| Crystal | Symmetry | Theory | N(EF) [per eV per atom] |
|---|---|---|---|
| La₂RuAgGa | P2₁/m, no. 11 | r2SCAN | 0.60 |
| TaV2Al4 | I4/mmm | r2SCAN | 0.56 |
| Pd₂PtSn₄ | R3̄m, no. 166 | r2SCAN | 0.32 |
| YRhBi | P6̄2m, no. 189 | r2SCAN | 0.51 |